Simulation summary

When Pt₂SbS₆ (C2/m) is calculated with r2SCAN+rVV10, the free-carrier plasma frequency is 1.26 eV, the root-mean-square Fermi velocity is 2.10 ×10⁵ m/s, the bulk resistivity × electron mean free path is 67.5 ×10⁻¹⁶ Ω m², the lowest Drude plasma frequency is 0.67 eV, the maximum plasma energy ħω_p is 1.83 eV and the resistivity scaling figure of merit ρλ for the best axis is 33.0 ×10⁻¹⁶ Ω m².
When Na₂BaSi₂O₆ (P2₁) is calculated with HSE06, the calculated electronic band gap is 6.07 eV.
When CsPbGaSe₃ (Cmcm) is calculated with r2SCAN+rVV10, the distance between the nearest gallium and selenium atoms is 2.37 Å, the distance between the nearest lead and selenium atoms is 3.02 Å and the distance between the nearest cesium and selenium atoms is 3.64 Å.
We ran MS2 on Cs₃LuF₆ (Fm3̄m) (remark: doubtful: it includes the strain energy of another functional's geometry) and found that its ΔH_f is -3.27 eV/atom.